Simulation summary

Crystal & Space group & System & Method & Remark & Result & experiment \\
\hline
NdCrTeO6 & P-31c & - & r2SCAN+U & - & mean Bader basin volume (Nd) 17.2 Å³; mean Bader basin volume (Cr) 7.7 Å³; mean Bader basin volume (Te) 8.4 Å³; mean Bader basin volume (O) 14.0 Å³ & - \\
orthorhombic Ga₉Rh₄Y₁₁ & Cmmm & - & r2SCAN & - & resistivity times mean free path along worst axis 64.2 ×10⁻¹⁶ Ω m² & - \\
Mn2Rh6B & Fm-3m & - & r2SCAN & - & shear modulus 94.1 GPa; Young's modulus 246 GPa; Poisson ratio 0.31; density 10.2 g/cm³; hydrostatic bulk modulus 215 GPa; universal anisotropy index 0.06 & - \\
tetragonal Tl₃EuSr₂ & P4/mmm & - & r2SCAN & - & volume 32.7 Å³ per atom & - \\
monoclinic MnCoCuTe₃ & P2₁/m & - & r2SCAN+rVV10 & - & quadrupole coupling size (Co) 38.0 MHz; highest NQR line (Co) 7.93 MHz; field gradient Vzz (Mn) -1.63 ×10²¹ V/m²; field gradient's asymmetry (Mn) 0.16; quadrupole coupling size (Mn) 13.0 MHz; highest NQR line (Mn) 3.88 MHz & - \\
hcp Ti & - & - & PBEsol & doubtful & resistivity at 300 K 53.4 μΩ cm & resistivity = 42 μΩ cm (bulk) \\
triclinic TiCsSeS₂ & P-1 & (100) facet, film thickness 5.4 Å & HSE06 & - & computed smallest direct gap 2.222 eV & - \\
cubic Ag₃AsO₄ & P-43n & negative charge carriers (e⁻) & r2SCAN with spin–orbit coupling & The undoped crystal's own electrons and holes change the coefficient by 10 μV/K or more up to 10¹⁹ per cm³ at 300 K, up to 10¹⁹ at 600 K and up to 10²⁰ at 900 K, and the second set's often at heavier doping and lower temperature too. Those values hang on the gap, and on giving electrons and holes the same relaxation time. r2SCAN usually makes a gap too narrow. HSE06 gives these bands a gap of 1.23 eV & Seebeck coefficient at 900 K (doping 1e+18 per cm³) -88 μV/K; Seebeck coefficient at 900 K (doping 1e+19 per cm³) -91 μV/K; Seebeck coefficient at 900 K (doping 1e+20 per cm³) -96 μV/K & - \\
rhombohedral Fr₃B₁₂H₁₂Cl & R-3m & - & r2SCAN with spin–orbit coupling & - & valence spin splitting 0.00 meV; valence spin splitting coefficient α 0.00 eV Å; conduction spin splitting 0.00 meV; conduction spin splitting coefficient α 0.00 eV Å & - \\
Ta2O5 & Cmmm & neutral Li interstitial, 28-atom cell & r2SCAN & - & largest shift of a host atom 0.103 Å & - \\
tetragonal K₂RbTeH & P4/mmm & - & MACE-MPA-0 (machine-learned potential) & - & bulk modulus 18 GPa & - \\
monoclinic FeNiLaCaO₆ & Pc & temp. 600 K & r2SCAN+U & - & frequency below which heat is carried (50%) 57 cm-1; frequency below which heat is carried (90%) 384 cm-1 & - \\